First-principles data

ZrRhAuZn (I-4m2) by SCAN -> mean Fermi velocity 2.814 10⁵ m/s